triclinic C9H13Cl2CuN3 (#2)
functional: r2SCAN+rVV10
hole mass (at 4° from b): 28 m_e
hole mass (at 9° from [10−1]): 39 m_e

triclinic Rb4OsN3 (#2)
functional: r2SCAN+rVV10
hole mass (at 11° from [110]): 37 m_e
hole mass (at 14° from [1−10]): 50 m_e